Simulation summary

formula; space group; functional; result
rhombohedral AuAlS₂; R-3m, No. 166; rev-vdW-DF2; "volume of the conventional unit cell (hexagonal axes) 233.9 Å³; number of formula units Z 3"
L12 Ni₃Pt; -; r2SCAN; "volume of the conventional unit cell (4 atoms) 47.56 Å³; volume per atom 11.89 Å³"
rhombohedral InGaScAlO₆; R3, No. 146; SevenNet-l3i5 (machine-learned potential); "volume of the conventional unit cell (hexagonal axes) 328.1 Å³; number of formula units Z 3"
NaTi2S4; R-3m; r2SCAN; volume of the conventional unit cell (hexagonal axes, 21 atoms) 400.9 Å³